DFT results

| Compound | Space group | Functional | Mean combined spin moment of each Mn atom and the polarization it induces [μ_B] |
|---|---|---|---|
| Be2 F6 Mn1 | C2/c | r2SCAN+U | 5 |